r²SCAN+rVV10 with HSE06 band edges predicts that a substitutional europium impurity at the indium site in ordered In$_{0.5}$Al$_{0.5}$Sb (space group R3m, #160) (remark: further charges may be stable) has an acceptor level (0/1-) above E$_{v}$ of 0.28 eV and an acceptor level (0/1-) below E$_{c}$ of 0.88 eV.

r²SCAN gives D019 Mn$_{3}$Ge an average volume per atom of 14 Å3/atom.

r²SCAN+rVV10 gives monolayer ZrSeS stacked on monolayer WTe$_{2}$ (remark: unreliable, as it has next to no gap) an E$_{bind}$ of 15.83 meV Å⁻², a van der Waals gap of 3.544 Å and an interlayer dipole step of 0.228 eV.

r²SCAN predicts that ZnSe (space group P63mc) has a single-crystal elastic constant C11 of 108 GPa, a single-crystal elastic constant C12 of 49.2 GPa, a single-crystal elastic constant C13 of 37.4 GPa, a single-crystal elastic constant C33 of 122 GPa and a single-crystal elastic constant C44 of 25.8 GPa.

r²SCAN+rVV10 gives SrLaCuTe3 (space group Cmcm) a NN Cu–Te separation of 2.64 Å, a NN La–Te separation of 3.17 Å and a NN Sr–Te separation of 3.34 Å.

r²SCAN predicts that Sr$_{3}$CaRhO$_{6}$ (space group R-3c, #167) has a heat of formation of -2.6 eV atom⁻¹.

optB86b-vdW predicts that Rb$_{4}$O (space group P2/c, #13) has a heat of formation of -0.7 eV atom⁻¹.

GGA-PBEsol gives a neutral silver vacancy in Fr$_{2}$AgF$_{6}$ (space group Fm-3m, #225) (36-atom host supercell, chemical potentials taken from the elemental phases) a ΔE$_{f}$ of 6.6 eV.

r²SCAN gives CaHAsO$_{4}$ (space group P2/c, #13) an oxygen 2p occupation number per atom of 5.1 and a DOS-weighted average of E − E$_{VBM}$ over occupied O 2p states of -2.42 eV.

r²SCAN+U gives ZnNiAl$_{4}$O$_{8}$ (space group R3m, #160) an energy separation to the next valence band of the same spin of 0.41 eV.

r²SCAN gives Pt12Al3Sb (space group P4/mmm) an average interband ε₂ between 800 and 2500 nm of 27.

r²SCAN+D3(BJ) predicts that ZnCdAl2Br8 (space group P1) has a lowest zone-center optical phonon frequency (negative if imaginary) of 30.62 1/cm.

r²SCAN+U gives K3SrPu2O9 (space group Cm) a distance to the convex hull of 55 meV atom⁻¹ and a theoretical density of 5.70 g/cc.

r²SCAN gives La$_{2}$ScSbO$_{7}$ (space group Imma, #74) (600 K) a 100 × F$_{cubic}$/F$_{harmonic}$ at classical thermal displacements of 20, a percentage of the inverse lifetime of heat-carrying phonons due to four-phonon collisions of 22 and a percentage contribution of tunneling to thermal conductivity of 33.

r²SCAN predicts that Sc$_{3}$Ir$_{4}$Ga (space group Pmmm, #47) has an imaginary part of the interband dielectric function at 0.5 eV of 85, an imaginary part of the interband dielectric function at 0.75 eV of 80, an imaginary part of the interband dielectric function at 1 eV of 55, an imaginary part of the interband dielectric function at 1.25 eV of 42, an imaginary part of the interband dielectric function at 1.5 eV of 27 and an imaginary part of the interband dielectric function at 2 eV of 15.

PBEsol + SOC predicts that Sc2MgIr4In (space group P4/mmm) has a temperature coefficient of resistance (TCR) at 300 K of 0.36 % per K, an electrical resistivity at 77 K of 1.3 micro-ohm cm, a 300 K resistivity of a 8 nm line along the most conductive of the three axes of 24 micro-ohm cm, a current-weighted electron mean free path at 300 K of 21 nm, a Drude relaxation time at 300 K of 30 fs and an electronic part of the thermal conductivity at 300 K derived from the electrical resistivity via the W–F law of 92 W/mK.